DFT results

Zn8Ag3Mg (space group #156) | r2SCAN meta-GGA | bulk modulus K: 94 GPa
ZrPd2Al (space group P63/mmc) | HSE06 hybrid DFT | DOS within ~0.2 eV of EF: 0.461 states/eV per atom
PtCoLa2N (space group #123) | r2SCAN meta-GGA | shear modulus G: 41.9 GPa | Young modulus: 112 GPa | Poisson ratio: 0.33 | density ρ: 9.18 g cm⁻³ | bulk modulus of elasticity: 110 GPa | A^U: 1.6
MgSiPAs (space group #24) | PET-MAD-S 1.6 (machine-learned potential) | lowest ω_opt(Γ) (< 0 if imaginary): 109.0 1/cm | isotropic average of the lattice thermal conductivity tensor at 300 K: 20.43 W m-1 K-1 | isotropic average of the lattice thermal conductivity tensor at 300 K in the absence of isotopic disorder: 20.75 W m-1 K-1
Li2MgHg3 (space group P4/mmm) | r2SCAN meta-GGA | Fermi-level density of states: 0.27 per eV per atom
Pt2Pd2Co (space group #139) | r2SCAN meta-GGA | magnetization M: 0.67 μ_B/atom
VPd14Al (space group P4/mmm) | r2SCAN meta-GGA | Vzz(V): -0.53 ×10²¹ V/m² | ηQ(V): 0.00 | V NQCC (absolute value): 0.670 MHz | max. NQR freq. (V): 0.144 MHz | Vzz(Al): -0.38 ×10²¹ V/m² | ηQ(Al): 0.00
wurtzite gallium phosphide (space group #186), Ga(i) defect, Δμ at the growth limit of lowest defect ΔHf | r2SCAN with HSE06 band edges (remark: further charges may be stable) | formation energy in the +2 charge state with the Fermi level at the valence band maximum: 2.00 eV | formation energy in the +1 charge state with the Fermi level at the valence band maximum: 1.85 eV | formation energy in the 0 charge state with the Fermi level at the valence band maximum: 3.99 eV
gallium(III) sulfide (space group #109), hole transport | r2SCAN+SOC | thermopower S with 1e+18 carriers/cm³ at 600 K: 700 uV/K | thermopower S with 1e+19 carriers/cm³ at 600 K: 502 uV/K | thermopower S with 1e+20 carriers/cm³ at 600 K: 307 uV/K | thermopower S with 1e+21 carriers/cm³ at 600 K: 130 uV/K
CoTiB (space group #62) | r2SCAN meta-GGA | unscreened plasma frequency: 2.97 eV | root-mean-square Fermi velocity: 2.56 ×10⁵ m/s | ρ0λ product: 14.8 ×10⁻¹⁶ Ω m² | lowest plasma frequency ωp: 2.71 eV | Drude plasma energy (maximum over directions): 3.33 eV | best-axis ρλ: 12.1 ×10⁻¹⁶ Ω m²
MoNbTi2N2 (space group #99) | SevenNet-l3i5 (machine-learned potential) (remark: doubtful: it relaxed to a cell whose proportions differ from the given one's by over 8%) | frequency of the highest optical mode at Γ in the computed cell: 593.4 1/cm | TiMoN–TiNbN mixing energy (P4/nmm endmembers as reference): 78.78 meV atom⁻¹
lithium oxide (space group #136) | r2SCAN meta-GGA | formation energy per atom: -1.91 eV/atom [lab value: Li2O (Fm-3m): formation enthalpy -599 kJ/mol (298 K)]